Compound & Space group & Case & Method & Remark & Result \\
\hline
LaYPt2Si2 & P-3m1 & - & r2SCAN & - & average atomic basin volume of lanthanum from Bader analysis 21.7 Å³; average atomic basin volume of yttrium from Bader analysis 14.9 Å³; average atomic basin volume of platinum from Bader analysis 27.9 Å³; average atomic basin volume of silicon from Bader analysis 17.4 Å³ \\
Ga2Al2Te5Se & P1 & - & r2SCAN & - & heat of formation -0.5 eV atom⁻¹ \\
PbReF$_6$ & R$\bar{3}$, no. 148 & - & MACE-MPA-0 (machine-learned potential) & - & elastic stiffness constant C$_{44}$ 14.25 GPa; polycrystalline Poisson's ratio ν (Hill average) 0.289; isotropic aggregate V$_P$ 2.476 km/s; aggregate shear-wave velocity V$_S$ 1.350 km/s; Debye temperature from elastic constants 162.7 K \\
Cs$_3$ZnBr$_5$ & I4/mcm, no. 140 & - & r2SCAN+rVV10 & - & maximum phonon frequency 231 cm⁻¹; maximum longitudinal phonon frequency at the Gamma point 231 cm⁻¹; arithmetic mean of the phonon frequencies 83 cm⁻¹; equivalent Debye temperature for the first phonon frequency moment 159 K; max. phononic bandgap width 77 cm⁻¹; zero-point energy correction 15.4 meV per atom \\
UNiP$_2$ & P4/nmm, no. 129 & - & r2SCAN+SOC & - & density of states within about 0.2 eV of the Fermi energy 0.701 states/eV per atom; maximum site-projected spin moment 1.604 μB; largest single-atom μ$_{orb}$ (magnitude) 1.134 μB \\
Tl$_2$PbCu(NO$_2$)$_6$ & Fmmm, no. 69 & - & r2SCAN & - & Cu local moment 0.54 μB \\
Mg$_2$TiPd$_9$ & P4/mmm, no. 123 & - & r2SCAN & - & 3d orbital population per Ti atom (occupied states) 2.7; E$_F$-referenced center of mass of the occupied Ti 3d partial DOS -2.49 eV; 4d orbital population per Pd atom (occupied states) 9.4; E$_F$-referenced center of mass of the occupied Pd 4d partial DOS -2.70 eV \\
double perovskite NaLa$_2$TaO$_6$ & - & - & HSE06 & - & computed band gap 5.7 eV \\
Ba2AcMoO6 & P21/c & - & r2SCAN+U & - & magnitude of the spin contribution to the molybdenum magnetic moment in the presence of SOC 0.54 μB; net spin magnetisation including spin-orbit coupling 1.00 μB per formula unit \\
clinoenstatite-type MgGeO$_3$ & - & Ge-site vacancy, defect formation energy minimized over growth conditions & r2SCAN with HSE06 band edges & further charges may be stable & charge-state -4 formation energy (E$_F$ at the VB maximum) 18.27 eV \\
MgZnSe2 & Pmc21 & at 300 K & r2SCAN+rVV10 & - & lattice thermal conductivity along the a axis 13 W m⁻¹ K⁻¹; LTC along the b-axis 11 W m⁻¹ K⁻¹; κ$_{ph}$ ∥ c 12 W m⁻¹ K⁻¹ \\
HOF & P212121 & at 4 GPa & r2SCAN+D3(BJ) & - & lowest zone-center optical phonon frequency (negative if imaginary) 108.5 cm⁻¹ \\